- PdZrSi (#62), n-type carriers: HSE06 + SOC largest ratio of power factor to scattering time at 300 K 2.6 ×10¹⁰ W/(m K² s), largest ratio of power factor to scattering time at 600 K 13 ×10¹⁰ W/(m K² s), largest ratio of power factor to scattering time at 900 K 25 ×10¹⁰ W/(m K² s)
- KSb₄F₁₃ (#87), valence-band holes: HSE06 + SOC (remark: The holes are so heavy that they may hop rather than move in bands, which the calculation assumes) largest ratio of power factor to scattering time at 300 K 7.3 ×10¹⁰ W/(m K² s), largest ratio of power factor to scattering time at 600 K 11 ×10¹⁰ W/(m K² s), largest ratio of power factor to scattering time at 900 K 14 ×10¹⁰ W/(m K² s)
- monoclinic Ga2S3 (Cc), holes: r²SCAN + SOC largest ratio of power factor to scattering time at 300 K 11 ×10¹⁰ W/(m K² s), largest ratio of power factor to scattering time at 600 K 23 ×10¹⁰ W/(m K² s), largest ratio of power factor to scattering time at 900 K 29 ×10¹⁰ W/(m K² s)
- PtBa₅Se₄ (#139), n-type carriers: r²SCAN + SOC largest ratio of power factor to scattering time at 300 K 7.5 ×10¹⁰ W/(m K² s), largest ratio of power factor to scattering time at 600 K 14 ×10¹⁰ W/(m K² s), largest ratio of power factor to scattering time at 900 K 20 ×10¹⁰ W/(m K² s)
- rutile MgF2 (P42/mnm), electrons: HSE06 + SOC largest ratio of power factor to scattering time at 300 K 3.1 ×10¹⁰ W/(m K² s), largest ratio of power factor to scattering time at 600 K 8.6 ×10¹⁰ W/(m K² s), largest ratio of power factor to scattering time at 900 K 16 ×10¹⁰ W/(m K² s)
- Zr3Ni4Bi2Sb2 (I-42m), holes: r²SCAN + SOC (remark: The undoped crystal's own electrons and holes change the coefficient by 10 μV/K or more up to 10¹⁸ per cm³ at 600 K and up to 10¹⁹ at 900 K, and the second set's often at heavier doping and lower temperature too. Those values, of which some even have their sign reversed, hang on the gap, and on giving electrons and holes the same relaxation time. HSE06 gives these bands a gap of 0.59 eV) largest ratio of power factor to scattering time at 300 K 8.6 ×10¹⁰ W/(m K² s), largest ratio of power factor to scattering time at 600 K 16 ×10¹⁰ W/(m K² s), largest ratio of power factor to scattering time at 900 K 25 ×10¹⁰ W/(m K² s)
- monoclinic tungstia (#14), valence-band holes: r²SCAN + SOC largest ratio of power factor to scattering time at 300 K 21 ×10¹⁰ W/(m K² s), largest ratio of power factor to scattering time at 600 K 50 ×10¹⁰ W/(m K² s), largest ratio of power factor to scattering time at 900 K 66 ×10¹⁰ W/(m K² s)
- Sn₂TiO₆ (#136), n-type carriers: HSE06 + SOC largest ratio of power factor to scattering time at 600 K 16 ×10¹⁰ W/(m K² s), largest ratio of power factor to scattering time at 900 K 29 ×10¹⁰ W/(m K² s)